Task: estimate the r²SCAN result for CrPd2 [Pnma].
Answer: zz component of the Cr electric-field-gradient tensor in its principal axis system 0.72 ×10²¹ V/m², EFG asymmetry parameter η at the Cr site 0.45, absolute value of eQV_zz/h at the chromium nucleus 2.60 MHz and max. NQR freq. (Cr) 1.34 MHz

Q: What does r²SCAN give for the (210) surface of HfNb2Mo [F-43m]?
A: The WF is 3.9 eV.

Task: estimate the r2SCAN+rVV10 with HSE06 band edges result for TiS3 (titanium trisulfide) [P2_1/m].
Answer: Fermi-level limit for hole doping measured upward from the top of the valence band -0.62 eV and n-type doping limit below the CBM -0.96 eV

Q: What does r²SCAN give for Co3NiB4 [Pm]?
A: The intraband plasma frequency is 3.33 eV, the vF,rms is 3.03 ×10⁵ m/s, the ρλ is 14.9 ×10⁻¹⁶ Ω m², the minimum plasma frequency is 2.81 eV, the max. plasma freq. is 3.71 eV and the ρλ along the most favorable axis is 12.1 ×10⁻¹⁶ Ω m².

Task: estimate the r2SCAN+U+rVV10 result for Mn2O3(SeO4) [P-3].
Answer: bulk modulus B 46 GPa

Q: What does TASK give for Ba2Mg2TeSe3 [Pm] (remark: doubtful)?
A: The effective mass of electrons is 0.58 mₑ.

Task: estimate the HSE06 result for TaNbS4 [Pm].
Answer: max. abs. magnetic moment per Nb atom (within atomic spheres) 0.54 μB and max. abs. magnetic moment per Ta atom (within atomic spheres) 0.11 μB

Task: estimate the a fit to the RPA's screening (on r2SCAN's bands) result for Ca3Al3N5 [P-1].
Answer: screening wave vector 1.35 Å⁻¹

Task: estimate the r2SCAN+rVV10 result for the cubic perovskite-type SrMoO3(110)–Au(001) interface.
Answer: W_sep 1.40 J/m², Wad (capped at 2γ_metal) 1.40 J/m², θc 90 degrees and interfacial separation 2.07 Å

Q: What does r²SCAN give for Ge8SiC [Imm2] (-3.6% biaxial strain parallel to (001))?
A: The wavenumber of the lowest-lying optical phonon at the Brillouin zone centre (negative if imaginary) is 62.98 cm-1.

Experiment gives Cr3S4 (C2/m) a density of 4.11 g/cm³ (brezinaite).
Task: estimate the r²SCAN result for brezinaite (Cr3S4) [C2/m].
Answer: density 3.85 g/cc, decomposition energy (negative if stable) 37 meV per atom and cohesive energy per atom 4.17 eV per atom

Q: What does r²SCAN give for AgTcO4Br [C2/m]?
A: The electron density-of-states effective mass is 4.7 mₑ, the electron effective density of states (Nc) at 300 K is 2.6e+20 per cm³, the energy separation between the two lowest conduction bands is 1.61 eV, the effective mass of holes is 2.3 mₑ, the mh* (DOS) is 4.2 mₑ and the effective density of states in the valence band at 300 K is 2.1e+20 per cm³.

Task: estimate the r2SCAN + SOC result for TmAgTe2 [P-421m] (remark: The undoped crystal's own electrons and holes change the coefficient by 10 μV/K or more up to 10¹⁸ per cm³ at 900 K, and the second set's often at heavier doping and lower temperature too. Those values hang on the gap, and on giving electrons and holes the same relaxation time. r2SCAN usually makes a gap too narrow. In the DFT code and without spin-orbit coupling, HSE06 gives these bands a gap of 1.40 eV).
Answer: undoped Seebeck coefficient at 600 K in the density-of-states scattering model 528 uV/K and undoped Seebeck coefficient at 900 K in the density-of-states scattering model 306 uV/K

Q: What does r²SCAN give for FeIr5Al4 [P4/mmm]?
A: The Fe 3d partial density of states at the Fermi level per eV per Fe atom is 0.63, the Ir 5d partial density of states at the Fermi level per eV per Ir atom is 0.20 and the Al 3p partial density of states at the Fermi level per eV per Al atom is 0.043.

Task: estimate the r2SCAN+rVV10 result for CdBr2 on MoS2.
Answer: interlayer binding energy 12.9 meV/Å^2, interlayer spacing 3.45 Å and interfacial dipole step ΔV -0.0672 eV

Task: estimate the r2SCAN+rVV10 result for a fcc Ag(100)/hexagonal NbN(10-10) junction.
Answer: W_sep 1.86 J/m², smallest cross-interface atomic separation 2.26 Å and ΔΦ (Ag relative to NbN) -1.36 eV

Q: What does HSE06 give for C12H8Cl2N2 [P2_1/c]?
A: The theoretical E_gap is 2.8 eV.

Q: What does r²SCAN give for L12 Fe3Ge(111) (Fe3Ge-terminated, with Fe3Ge beneath)?
A: The surface formation energy is 1.8 J/m².

Q: What does PBEsol give for ThCr2Si2-type LaCo2P2(101) (10.6 Å thick)?
A: The surface formation energy is 1.5 J/m².

Task: estimate the r2SCAN+U+rVV10 result for BaMnO2At [Cmcm].
Answer: hole mass along the a-axis 0.59 mₑ, effective hole mass along the crystallographic c axis 0.77 mₑ and mh* (∥ b) 12 mₑ

Task: estimate the r²SCAN result for CaLa2Sn2 [P4/mbm].
Answer: mean atoms-in-molecules (AIM) basin volume for Ca 17.0 Å3, mean atoms-in-molecules (AIM) basin volume for La 29.3 Å3 and mean atoms-in-molecules (AIM) basin volume for Sn 41.7 Å3

Q: What does r2SCAN with HSE06 band edges give for N at the O position in Al2Mo3O12 (aluminum molybdate) [Pbcn] (Wyckoff position 8d at (0.02, 0.18, 0.42))?
A: The number of unpaired electrons in the +3 charge state is 0.00, the number of unpaired electrons in the +2 charge state is 1, the number of unpaired electrons in the +1 charge state is 0.00, the number of unpaired electrons in the 0 charge state is 1 and the number of unpaired electrons in the -1 charge state is 0.00.

Task: estimate the r²SCAN result for LiBaLuS3 [Cmcm].
Answer: electron density-of-states effective mass 0.51 mₑ, electron effective density of states (Nc) at 300 K 9.2e+18 per cm³, energy separation between the two lowest conduction bands 0.72 eV, effective mass of holes 0.81 mₑ, mh* (DOS) 1.1 mₑ and effective density of states in the valence band at 300 K 2.8e+19 per cm³

Task: estimate the the Bethe-Salpeter equation (on r2SCAN's bands, from G0W0's gap) result for Li5Ag(PO4)2 [Pm] (gap: G0W0).
Answer: theoretical lowest dipole-allowed excitonic transition energy (using the G_0W_0 gap) 6.18 eV